Calculated properties

DFT-r2SCAN predicts that sulvanite-type copper niobium selenide has a Pugh's ratio B/G of 1.54, a speed of sound (longitudinal) of 3.61 km s⁻¹, a shear wave velocity of 2.13 km s⁻¹, a Debye-averaged speed of sound of 2.36 km s⁻¹, a Debye temperature of 248 K and a minimum lattice thermal conductivity κ_min of 0.55 W/(m·K).
DFT-r2SCAN predicts that Ag3 Mg1 Se6 Y2 (space group C2/m) has an E_form of -1.14 eV atom⁻¹.
DFT-r2SCAN gives Ag1 C1 N1 S1 (space group R3m) a wavenumber of the lowest-lying optical phonon at the Brillouin zone centre (negative if imaginary) of 50.32 1/cm.
r2SCAN shifted to the HSE06 gap gives Ga1 O8 Sb2 Tl1 (space group Cmmm) a calculated energy difference ΔE (absorption onset minus band gap) of 0.79 eV, a photon energy hν at the 10 per micron onset of direct absorption of 4.00 eV, an α at 589 nm (direct transitions only) of 0.00 per μm and an ideal solar cell efficiency η (thickness L = 0.5 μm, direct absorption) of 5.9 %.
BEEF-vdW gives Mn1 Zr4 (space group I4/m) a V/N of 20.5 Å³ per atom.
DFT-r2SCAN predicts that NiPdAu2 (space group P4/mmm) has a magnetic moment per atom of 0.00 μB per atom.
DFT (LDA) gives CaIrAl4Si2 (space group P4/mmm) (+1.2% shear strain between [100] and [001]) a N(E) within ~0.2 eV of EF of 0.205 states/eV per atom.
r2SCAN+rVV10 with HSE06 band edges gives the Ni_Bi defect in skippenite (Bi2TeSe2) (remark: further charges may be stable) a free-to-bound emission linewidth at 300 K (electron capture in charge state +1) of 0.30 eV.
the study of a defect in DD-RSH-CAM (with r2SCAN+rVV10's lattice and size correction) predicts that the V_Te defect in In1 K1 Te2 (space group I4/mcm) has an EC − ED (DD-RSH-CAM) of 1.16 eV, a DD-RSH-CAM acceptor transition level of the defect relative to the valence band maximum of 1.93 eV and a ΔE between deepest V_anion level and nearest band edge (DD-RSH-CAM) of 0.97 eV.
r2SCAN+rVV10 shifted to the HSE06 gap predicts that Ag1 In1 La2 Te5 (space group Cmc2_1) has a na(589 nm) of 4.18, a RI at 589 nm (along b) of 4.22 and a refractive index n in the crystallographic c direction at λ = 589 nm of 4.01.
r2SCAN+rVV10 gives 99Ru Mössbauer spectroscopy of Cu1 O4 Ru1 (space group I4_1/a) a Ru isomer shift relative to Ru metal of 0.55 mm/s, a Ru quadrupole coupling constant of -0.35 mm/s, a zz component of the Ru electric-field-gradient tensor in its principal axis system of -4.48 ×10²¹ V/m² and a ηQ(Ru) of 0.00.
DFT-r2SCAN gives La1 Sn1 Ti1 (space group P4/nmm) a mean Bader charge on lanthanum atoms of 1.19 e, a mean Bader charge on titanium atoms of 0.83 e and a mean Bader charge on tin atoms of -2.02 e.
DFT-PBEsol predicts that Be1 Cu2 Se4 Ti1 (space group I-42m) has a harmonic mean of the directional hole effective masses of 1.075 m₀.
DFT-HSE06 gives the (10-10) facet of S1 Sr3 Te2 (space group P-3m1) (Sr (out of SrTe) termination above Te (out of SrTe) and SrS, from the bulk band edges) a surface electron affinity (EA) of 0.74 eV.
r2SCAN+rVV10 predicts that defect chalcopyrite ZnGa2Te4 (space group I-4) has a Zn root mean square displacement (1D RMSD) at 0 K of 0.050 angstrom, a Ga root mean square displacement (1D RMSD) at 0 K of 0.046 angstrom and a Te root mean square displacement (1D RMSD) at 0 K of 0.040 angstrom.
r2SCAN+rVV10 with HSE06 band edges predicts that the F_Se defect in Se4 Tl3 V1 (space group I-43m) (under the most favorable growth conditions for the defect) has a defect formation enthalpy with the Fermi energy at midgap of 0.53 eV.
DFT-r2SCAN predicts that the (2 1 1) facet of Fe8 Si1 (space group I4/mmm) has a surface energy per unit area of 2.34 J m⁻².
r2SCAN with spin-orbit coupling predicts that Si (silicon) has an E_inv (r2SCAN, negative for inverted bands) of 2.70 eV.
HSE06 with spin–orbit coupling gives electrons in Ba3Sb2O (space group Pbam) a (PF/τ)_max (300 K) of 12 ×10¹⁰ W/(m K² s), a (PF/τ)_max (600 K) of 24 ×10¹⁰ W/(m K² s) and a (PF/τ)_max (900 K) of 32 ×10¹⁰ W/(m K² s).
r2SCAN+rVV10 predicts that In3 Se3 Te1 (space group R-3) (temp. 300 K) (remark: metallic, and in good metals electrons carry most of the heat; the lattice part leaves out scattering by electrons, so may be too high) has a κ_lat (a axis) of 1.7 W/(m·K), a phonon thermal conductivity along b of 1.7 W/(m·K) and a κL,c of 0.57 W/(m·K).
r2SCAN+D3(BJ) gives CaSnO3 (calcium tin oxide) (space group P4/mbm) (remark: doubtful: it includes the strain energy of another functional's geometry) an E_form of -2.56 eV atom⁻¹.
DFT-r2SCAN gives Al4 Fe3 Ru1 (space group P4/mmm) a magnetic moment per atom of 0.00 μB per atom.
r2SCAN+rVV10 predicts that HfSbTe (space group Immm) has a g(EF) of 0.15 per eV per atom.
r2SCAN+U predicts that Fe1 O9 Rh2 Sr4 (space group P321) has an electron effective mass for density of states calculations of 6.2 m₀, a Nc at 300 K of 3.9e+20 cm⁻³, a spacing of the two lowest conduction bands in the spin channel of the CBM of 0.01 eV, a spin splitting between the conduction band edges of 0.02 eV, a hole effective mass of 9.6 m₀ and a hole DOS effective mass of 9.8 m₀.
r2SCAN+rVV10 gives Au1 P1 Sn3 (space group P2_1/m) a Fermi-level DOS projected onto Au 5d orbitals (per eV per Au atom) of 0.073, a Fermi-level DOS projected onto Sn 5s orbitals (per eV per Sn atom) of 0.053, a Fermi-level DOS projected onto Sn 5p orbitals (per eV per Sn atom) of 0.31 and a Fermi-level DOS projected onto P 3p orbitals (per eV per P atom) of 0.14.
r2SCAN+rVV10 gives the (1 0 -1) facet of As3 Se4 (space group C2/m) a surface energy per unit area of 0.31 J m⁻².
DFT-r2SCAN gives ScAl3 on AlN(0001) an interface energy of 1.86 J m⁻².
DFT-r2SCAN gives Y2Sc4Au3C3 (space group C2/c) a plasma frequency of 2.20 eV, a square root of the mean-square Fermi velocity of 2.34 ×10⁵ m/s, a bulk resistivity × electron mean free path of 26.9 ×10⁻¹⁶ Ω m², a plasma frequency along the direction where it is lowest of 2.04 eV, a highest plasma frequency ωp in any direction of 2.30 eV and a ρλ product along the best axis of 24.6 ×10⁻¹⁶ Ω m².
r2SCAN with HSE06 band edges gives interstitial Ca in Ca2Ti3O8 (space group C2/m) (remark: further charges may be stable) a zero-phonon line energy E_ZPL for capture of a hole by the defect with charge +1 of 3.65 eV, a reorganization energy for hole capture by the q = +1 defect of 0.89 eV, a mean phonon energy of the q → q + 1 hole-capture transition with q = +1 of 71 meV, a lower-bound Huang-Rhys factor for capture of a hole by the defect with charge +1 of 12.6, a classical hole capture barrier (q = +1) of 2.11 eV and a peak photon energy emitted if hole capture by the +1 charge state is radiative of 2.75 eV.
DFT-HSE06 gives the N_O defect in A-lanthana (remark: shallow levels aren't counted) a minimum stable charge of -1 e.
r2SCAN+rVV10 predicts that Ge1 S2 Sr2 Te2 (space group P2_1/m) has a phonon free energy at 50 K of 26 meV atom⁻¹, a phonon free energy at 100 K of 20 meV atom⁻¹, a phonon free energy at 200 K of -6 meV atom⁻¹, a phonon free energy at 298 K of -42 meV atom⁻¹, a phonon free energy at 600 K of -196 meV atom⁻¹ and a phonon free energy at 1000 K of -461 meV atom⁻¹.
r2SCAN+U gives Bi1 Mg30 Mn1 O32 (space group P4/mmm) an E_form of -2.85 eV atom⁻¹.